First-principles data

| formula | space group | method | small-sphere absorption in water over the 400–700 nm range [μm²/μm³] | small-sphere absorption in water over the 700–1350 nm range [μm²/μm³] |
|---|---|---|---|---|
| orthorhombic Al4CuLa3 | Pmmn | r2SCAN | 17 | 4.4 |
| Mg8Zn3Ga2 | Cmmm | r2SCAN | 11 | 4.8 |
| tetragonal CuHf2Nb | P4/mmm | r2SCAN | 17 | 4.7 |
| tetragonal AgBi4La2Rh | P-4m2 | r²SCAN+rVV10 | 19 | 7.0 |